## Ga2Al4O9 (space group P-3c1)
r2SCAN meta-GGA results
volume: 8.9 Å³/atom